Calculated properties

* In4PAs3 (Cm): GFN1-xTB (tight binding) cell volume 442.2 Å³, number of formula units Z 2
* RbBiCl6 (R-3m): PBEsol cell volume V (hexagonal axes, 24 atoms) 800.0 Å³